Calculated properties

| crystal | symmetry | system | functional | remark | result |
|---|---|---|---|---|---|
| La2Ni2In | P4/mbm | - | r²SCAN | - | formation energy from the elements -0.4 eV per atom |
| Ti2RhAl3 | Cmmm | - | MACE-MPA-0 (machine-learned potential) | - | incompressibility 143 GPa |
| monoclinic Cs10Hf5O2F30 | C2/m | - | HSE06 | - | computed band gap 5.6 eV |
| monoclinic Ce2NpHfN6 (cerium neptunium hafnium nitride) | P2_1/c | - | r2SCAN shifted to the HSE06 gap | - | principal refractive index at 589 nm (axis nearly normal to the ab plane) 4.12; refractive index at 589 nm for light polarized along b 4.26; RI at 589 nm (vibration direction 6° from a) 4.41 |
| trigonal intermetallic Li2Cu5Zn5 | P3m1 | - | r²SCAN | - | volume 12 A^3/atom |
| orthorhombic TbErAg2Se4 (terbium erbium silver selenide) | Cmm2 | Zr_Er | HSE06 | further charges may be stable; 4f levels left out | ε(+1/0) − Ev 1.18 eV; Ec − ε(+1/0) 0.64 eV |
| Ca3Ni6PtB2 | R-3m | - | r²SCAN | - | ε2^inter(3 eV) 8.7; ε2^inter(5 eV) 6.6 |
| orthorhombic ScZr2FeCu2Al3 | Amm2 | - | r²SCAN | - | maximum integrated spin magnetization within an atomic sphere 2.07 μB |